Simulation summary

Calculations on holes in BiTa3O9 (P21/m) with r²SCAN with spin–orbit coupling yield a maximum PF/τ at 300 K of 12 ×10¹⁰ W/(m K² s), a maximum PF/τ at 600 K of 20 ×10¹⁰ W/(m K² s) and a maximum PF/τ at 900 K of 22 ×10¹⁰ W/(m K² s). Calculations on Sc6Pt2C (P21/c) with r2SCAN yield a d_NN(Sc–C) of 2.22 Å and a d_NN(Sc–Pt) of 2.67 Å.